[r2SCAN+rVV10] monolayer WS2 on HfSiS: ideal work of separation (unrelaxed) = 0.294 J/m², interfacial separation d_int = 3.328 Å, WF of the contact = 4.782 eV, vacuum level shift on adding the 2D layer = 0.066 eV
[r2SCAN+rVV10] monolayer InSe on IrO2(110): ideal work of separation (unrelaxed) = 0.596 J/m², interfacial separation d_int = 2.02 Å, WF of the contact = 5.97 eV, vacuum level shift on adding the 2D layer = -1.00 eV
[r2SCAN+rVV10] monolayer α-In2Se3 (octahedral In down) on Ta(110) (remark: the sheet didn't stay whole): ideal work of separation (unrelaxed) = 6.168 J/m², interfacial separation d_int = 1.934 Å, WF of the contact = 4.976 eV, vacuum level shift on adding the 2D layer = -0.223 eV
[r2SCAN+rVV10] monolayer Bi2Se3 on Al(100): ideal work of separation (unrelaxed) = 0.491 J/m², interfacial separation d_int = 2.73 Å, WF of the contact = 4.368 eV, vacuum level shift on adding the 2D layer = 0.292 eV
[r2SCAN+rVV10] ML GeSe on a Pt(100) electrode (remark: the sheet didn't stay whole): ideal work of separation (unrelaxed) = 2.69 J/m², WF of the contact = 5.83 eV, vacuum level shift on adding the 2D layer = -1.58 eV
[r2SCAN+rVV10] ML GaS on a Sn(100) electrode: ideal work of separation (unrelaxed) = 0.294 J/m², interfacial separation d_int = 3.483 Å, WF of the contact = 4.199 eV, vacuum level shift on adding the 2D layer = 0.018 eV
[r2SCAN+rVV10] monolayer MoS2 on Ru(0001): ideal work of separation (unrelaxed) = 1.749 J/m², interfacial separation d_int = 2.259 Å, WF of the contact = 5.073 eV, vacuum level shift on adding the 2D layer = -0.248 eV
[r2SCAN+rVV10] ML ZrSe₂ on a PdBi₂ electrode: ideal work of separation (unrelaxed) = 0.475 J/m², interfacial separation d_int = 3.12 Å, WF of the contact = 3.79 eV, vacuum level shift on adding the 2D layer = 1.31 eV